Simulation summary

compound	symmetry	functional	result
InV2O6	P-1	r2SCAN+U	In phonon band center 149 1/cm; V phonon band center 351 1/cm; O phonon band center 442 1/cm
K2Ni3S4	Fddd	DFT-r2SCAN	K phonon band center 100 1/cm; Ni phonon band center 207 1/cm; S phonon band center 261 1/cm
NiIr7	No. 225	DFT-r2SCAN	Ni phonon band center 189 1/cm; Ir phonon band center 142 1/cm
Cu11V6O26	No. 2	DFT-r2SCAN	Cu phonon band center 194 1/cm; V phonon band center 399 1/cm; O phonon band center 435 1/cm